DFT results

DFT-PBEsol run on Ti2ZrNi4Sb4 [I-42m], +4.5% shear strain between [100] and [001] finished: total energy per atom referenced to zero strain = 7.491 meV/atom, tangential stress = 2.872 GPa
PET-MAD-S 1.6 (machine-learned potential) run on orthorhombic Ti3MoAl2 [No. 65], +1.5% biaxial strain in the (100) plane finished: total energy per atom referenced to zero strain = 5.308 meV/atom, half-trace of the in-plane stress tensor (compression negative) = 3.417 GPa
PET-MAD-S 1.6+D3(BJ) (machine-learned potential) run on 3R-copper indium oxide, -0.5% uniaxial strain along [0001] finished: total energy per atom referenced to zero strain = 0.259 meV/atom, axial stress under uniaxial loading (tensile positive) = -1.224 GPa
EAM (force field) run on MgAg2Cu [I4/mmm], -1.2% biaxial strain in the (110) plane finished: total energy per atom referenced to zero strain = 2.450 meV/atom, half-trace of the in-plane stress tensor (compression negative) = -1.941 GPa